With r2SCAN, we obtain for ZrTiCo [No. 62] a magnetic moment per formula unit of 0.00 μB.
Calculations on ZrO(ClO2)2 [No. 100] with r2SCAN+rVV10 yield a magnetic moment of 0.00 μB/formula unit.
Calculations on CdCoF5 [No. 71] with HSE06 (remark: doubtful: two programs disagree under PBEsol; another spin order may be lower) yield a magnetic moment per formula unit of 4.00 μB.
With rev-vdW-DF2, we obtain for K2Sn2Se3 [No. 59] a net moment of 0.00 μB/formula unit.